r²SCAN run on Hf5Ru4Au (P4/mmm) finished: imaginary part of the dielectric constant due to interband transitions at 0.5 eV = 50, imaginary part of the dielectric constant due to interband transitions at 0.75 eV = 35, imaginary part of the dielectric constant due to interband transitions at 1 eV = 35, imaginary part of the dielectric constant due to interband transitions at 1.25 eV = 30, imaginary part of the dielectric constant due to interband transitions at 1.5 eV = 22, imaginary part of the dielectric constant due to interband transitions at 2 eV = 18
r²SCAN run on Ti2Mo2C3 (C2/m) finished: imaginary part of the dielectric constant due to interband transitions at 3 eV = 14, imaginary part of the dielectric constant due to interband transitions at 5 eV = 11
r²SCAN run on Y3Mg3Pd2Pt (P-62m) finished: imaginary part of the dielectric constant due to interband transitions at 0.5 eV = 95, imaginary part of the dielectric constant due to interband transitions at 0.75 eV = 55, imaginary part of the dielectric constant due to interband transitions at 1 eV = 38, imaginary part of the dielectric constant due to interband transitions at 1.25 eV = 23, imaginary part of the dielectric constant due to interband transitions at 1.5 eV = 18, imaginary part of the dielectric constant due to interband transitions at 2 eV = 14
r2SCAN+rVV10 run on Ti2TaTe6 (C2/m) finished: imaginary part of the dielectric constant due to interband transitions at 3 eV = 9.5, imaginary part of the dielectric constant due to interband transitions at 5 eV = 8.2
r²SCAN run on La2Pd3Zn (Fmmm) finished: imaginary part of the dielectric constant due to interband transitions at 0.5 eV = 49, imaginary part of the dielectric constant due to interband transitions at 0.75 eV = 37, imaginary part of the dielectric constant due to interband transitions at 1 eV = 34, imaginary part of the dielectric constant due to interband transitions at 1.25 eV = 22, imaginary part of the dielectric constant due to interband transitions at 1.5 eV = 17, imaginary part of the dielectric constant due to interband transitions at 2 eV = 14
r²SCAN run on Ti4WGa3 (I4/mmm) finished: imaginary part of the dielectric constant due to interband transitions at 3 eV = 22, imaginary part of the dielectric constant due to interband transitions at 5 eV = 12
r2SCAN+rVV10 run on BaAu2SbAs (P21/m) finished: imaginary part of the dielectric constant due to interband transitions at 0.5 eV = 53, imaginary part of the dielectric constant due to interband transitions at 0.75 eV = 42, imaginary part of the dielectric constant due to interband transitions at 1 eV = 25, imaginary part of the dielectric constant due to interband transitions at 1.25 eV = 16, imaginary part of the dielectric constant due to interband transitions at 1.5 eV = 11, imaginary part of the dielectric constant due to interband transitions at 2 eV = 11
r2SCAN+U run on Ba6UO8 (Fm-3m) finished: imaginary part of the dielectric constant due to interband transitions at 0.5 eV = 7.5, imaginary part of the dielectric constant due to interband transitions at 0.75 eV = 7.0, imaginary part of the dielectric constant due to interband transitions at 1 eV = 1.4, imaginary part of the dielectric constant due to interband transitions at 1.25 eV = 0.79, imaginary part of the dielectric constant due to interband transitions at 1.5 eV = 1.9, imaginary part of the dielectric constant due to interband transitions at 2 eV = 0.57
r²SCAN run on BaAuAl2Ge (I4mm) finished: imaginary part of the dielectric constant due to interband transitions at 3 eV = 16, imaginary part of the dielectric constant due to interband transitions at 5 eV = 6.5
r²SCAN run on Y8CAs3S3 (R-3m) finished: imaginary part of the dielectric constant due to interband transitions at 3 eV = 5.5, imaginary part of the dielectric constant due to interband transitions at 5 eV = 7.2
r²SCAN run on Sr2PdAgN (P4/mmm) finished: imaginary part of the dielectric constant due to interband transitions at 3 eV = 8.2, imaginary part of the dielectric constant due to interband transitions at 5 eV = 2.5
r²SCAN run on Hf3CoCu2Al3 (P-62m) finished: imaginary part of the dielectric constant due to interband transitions at 0.5 eV = 59, imaginary part of the dielectric constant due to interband transitions at 0.75 eV = 38, imaginary part of the dielectric constant due to interband transitions at 1 eV = 35, imaginary part of the dielectric constant due to interband transitions at 1.25 eV = 25, imaginary part of the dielectric constant due to interband transitions at 1.5 eV = 22, imaginary part of the dielectric constant due to interband transitions at 2 eV = 21
r²SCAN run on HfTi3As2P2 (P3m1) finished: imaginary part of the dielectric constant due to interband transitions at 0.5 eV = 47, imaginary part of the dielectric constant due to interband transitions at 0.75 eV = 40, imaginary part of the dielectric constant due to interband transitions at 1 eV = 34, imaginary part of the dielectric constant due to interband transitions at 1.25 eV = 28, imaginary part of the dielectric constant due to interband transitions at 1.5 eV = 23, imaginary part of the dielectric constant due to interband transitions at 2 eV = 20
r²SCAN run on Cu2Au2Si (Fmm2) finished: imaginary part of the dielectric constant due to interband transitions at 0.5 eV = 17, imaginary part of the dielectric constant due to interband transitions at 0.75 eV = 18, imaginary part of the dielectric constant due to interband transitions at 1 eV = 31, imaginary part of the dielectric constant due to interband transitions at 1.25 eV = 34, imaginary part of the dielectric constant due to interband transitions at 1.5 eV = 32, imaginary part of the dielectric constant due to interband transitions at 2 eV = 30
r²SCAN run on Li5Sr2Ag5 (Pmmm) finished: imaginary part of the dielectric constant due to interband transitions at 0.5 eV = 94, imaginary part of the dielectric constant due to interband transitions at 0.75 eV = 47, imaginary part of the dielectric constant due to interband transitions at 1 eV = 26, imaginary part of the dielectric constant due to interband transitions at 1.25 eV = 19, imaginary part of the dielectric constant due to interband transitions at 1.5 eV = 12, imaginary part of the dielectric constant due to interband transitions at 2 eV = 5.7
r²SCAN run on ScHfZr2O (P4/mmm) finished: imaginary part of the dielectric constant due to interband transitions at 0.5 eV = 42, imaginary part of the dielectric constant due to interband transitions at 0.75 eV = 40, imaginary part of the dielectric constant due to interband transitions at 1 eV = 37, imaginary part of the dielectric constant due to interband transitions at 1.25 eV = 28, imaginary part of the dielectric constant due to interband transitions at 1.5 eV = 23, imaginary part of the dielectric constant due to interband transitions at 2 eV = 23